First-principles data

Ge₄La₂NiZn₃ in P-4m2
functional: DFT-r2SCAN
field gradient Vzz (La): -2.77 ×10²¹ V/m²
field gradient's asymmetry (La): 0.88
quadrupole coupling size (La): 13.8 MHz
highest NQR line (La): 2.72 MHz
field gradient Vzz (Ni): -0.65 ×10²¹ V/m²
field gradient's asymmetry (Ni): 0.00

Sr2Pd4Zn5 in Fmmm, Cd substituting for Zn (site 3 of 3), 1 in 15
functional: r2SCAN+rVV10
density of states within about 0.4 eV of the Fermi level: 0.337 states/eV per atom

FeNpO₄ in P2₁/c
functional: r2SCAN+U
volume: 12.9 Å³ per atom

C₂CaFeIr in Cm
functional: DFT-r2SCAN
states at Fermi level with spin-orbit coupling: 0.23 per eV per atom
cohesive energy with spin-orbit coupling: 5.51 eV/atom

AlSiW in P3₂12
functional: DFT-r2SCAN
volume: 14.2 Å³ per atom

AlIr₅Nb₄ in P4/mmm
functional: DFT-r2SCAN
volume: 15.4 Å³ per atom

BiO₉Pa₂Tl₃ in P-3m1
functional: DFT-r2SCAN
volume: 16.1 Å³ per atom

CuPt-ordered InGaAs2 in R3m, holes
functional: HSE06 + SOC
Seebeck coefficient at 900 K (doping 1e+18 per cm³): -31 μV/K
Seebeck coefficient at 900 K (doping 1e+19 per cm³): 366 μV/K
Seebeck coefficient at 900 K (doping 1e+20 per cm³): 225 μV/K
Seebeck coefficient at 900 K (doping 1e+21 per cm³): 96 μV/K